According to DFT-r2SCAN, hcp Co [P63/mmc] has a worst-axis resistivity scaling figure of merit ρ0 × λ of 7.47 ×10⁻¹⁶ Ω m² and a transport spin polarization of 50 %.
At the DFT-r2SCAN level, Sc2MgIn5 [Amm2] shows a Fermi-level density of states of 0.44 per eV per atom.
According to DFT-PBEsol, Al5N3PAs [Imm2] (biaxial ε∥ = +0.5%, (010) plane) has a density of states within about 0.2 eV of the Fermi energy of 0.051 states/eV per atom.
At the DFT-r2SCAN level, CeB2C2 [P4/mbm] shows a NN B–C separation of 1.53 Å and a NN Ce–C separation of 2.78 Å.